BaO$_{8}$TiV$_{2}$ in P$\bar{3}$m1, no. 164
functional: HSE06 hybrid DFT
ε$_{∞}$: 3.94
index of refraction: 1.98
birefringence magnitude: 0.106
sub-bandgap reflectance: 0.109
α$_{el}$: 22.1 Å³ per formula unit

Cl$_{3}$NbSe in P2/c, no. 13
functional: r2SCAN and r2SCAN+rVV10
ε$_{∞}$: 4.70
ionic permittivity: 1.94
index of refraction: 2.17
birefringence magnitude: 0.382
sub-bandgap reflectance: 0.136
α$_{el}$: 16.3 Å³ per formula unit